Calculated properties

We ran PET-OMAD-S (machine-learned potential) on Sc2TeS2 in Cc and found that its unit cell volume is 450.6 Å³ and its number of atoms in the cell is 20.
We ran r2SCAN meta-GGA on Y6Cu16Al7 in Fm-3m and found that its volume of the unit cell (116 atoms) is 1848 Å³.
We ran GGA-PBE on FeNiAl₅ in #38 and found that its cell volume (56 atoms) is 785.7 Å³ and its volume per atom is 14.03 Å³.
When WNi₄Cu in #216 is calculated with r2SCAN meta-GGA, the unit cell volume is 274.6 Å³ and the number of atoms in the cell is 24.
We ran PET-OMat-S (machine-learned potential) on HfPdAgAl in #216 and found that its cell volume is 275.0 Å³ and its number of atoms in the cell is 16.
When Ba₃CaO₄ in #38 is calculated with r2SCAN meta-GGA, the unit cell volume is 321.1 Å³, the number of formula units Z is 2 and the volume per atom is 20.07 Å³.
When AgBi3O4I2 in Amm2 is calculated with HSE06 hybrid DFT, the unit cell volume (Z = 2) is 426.8 Å³ and the volume per atom is 21.34 Å³.
We ran r2SCAN meta-GGA on Y₃CuSiS₇ in #173 and found that its cell volume V (24 atoms) is 482.9 Å³.
We ran r2SCAN meta-GGA on LaOsSi in #129 and found that its cell volume (Z = 2) is 130.7 Å³.
When BeCd4SeTe4 in R3m is calculated with PET-OMAD-S+D3(BJ) (machine-learned potential), the volume of the conventional unit cell (hexagonal axes, 30 atoms) is 882.3 Å³.
When Y4Au5In in P4/mmm is calculated with GGA-PBEsol, the unit cell volume is 218.6 Å³ and the number of formula units Z is 1.
We ran r2SCAN meta-GGA on Rb₂WClBr₅ in #107 and found that its unit cell volume is 569.4 Å³ and its number of formula units Z is 2.
When NaBiTi₂O₆ in #146 is calculated with r2SCAN meta-GGA, the unit cell volume (hexagonal axes) is 352.3 Å³, the number of atoms in the cell is 30 and the volume per atom is 11.74 Å³.
When CsKSn₂As₂ in #156 is calculated with PET-OMat-S+D3(BJ) (machine-learned potential), the unit cell volume is 199.1 Å³ and the number of formula units Z is 1.
We ran HSE06 hybrid DFT on MgAl₅ in #187 and found that its cell volume V (6 atoms) is 104.0 Å³.
When CsRbBr2F2 in I4mm is calculated with DFT-LDA, the cell volume is 318.1 Å³ and the number of atoms in the cell is 12.